{"compound": "Co5Ti4Zr", "space_group": "P4/mmm", "method": "r2SCAN meta-GGA", "ħω_p (intraband, unscreened) [eV]": 4.00, "smallest principal Drude plasma energy ħω_p [eV]": 2.98, "lowest plasmon frequency [eV]": 16.10, "solar absorptivity of the opaque material [%]": 48, "visible light transmittance of a 10 nm film [%]": 21, "width of the photon-energy range with hyperbolic dispersion [eV]": 0.00}